Calculated properties

r2SCAN meta-GGA gives SrSnN2 [I-42d] an energy separation between the two highest valence bands of 0.54 eV. r²SCAN+rVV10 gives C$_{19}$H$_{18}$N$_{2}$ [P$\bar{1}$, #2] an energy separation between the two highest valence bands of 0.03 eV. r2SCAN meta-GGA predicts that LiSr$_{2}$TcH$_{6}$ [P$\bar{3}$m1, #164] has an energy separation between the two highest valence bands of 0.00 eV. r²SCAN+rVV10 predicts that Cs2Rb5O2Br3 [I4/mmm] has an energy separation between the two highest valence bands of 0.00 eV. r2SCAN meta-GGA gives Ca$_{4}$Cu$_{3}$Zn$_{2}$P$_{5}$ [P6$_{3}$/mmc, #194] an energy separation between the two highest valence bands of 0.00 eV. r²SCAN+rVV10 gives K$_{2}$PrSmS$_{4}$ [P2/m, #10] an energy separation between the two highest valence bands of 0.00 eV. r²SCAN+rVV10 gives GaSeBr$_{7}$ [Pc, #7] an energy separation between the two highest valence bands of 0.00 eV. r2SCAN meta-GGA predicts that Ca2HfO4 [Pbca] has an energy separation between the two highest valence bands of 0.00 eV.